| Formula | Space group | Theory | Result |
|---|---|---|---|
| cubic FeV2O4 | - | optB86b-vdW | volume of the conventional unit cell 583.0 Å³; number of formula units Z 8 |
| Na2Cr3Hf4Si3O24 | P1 | r2SCAN | volume of the conventional unit cell 1130 Å³; number of atoms in the cell 72 |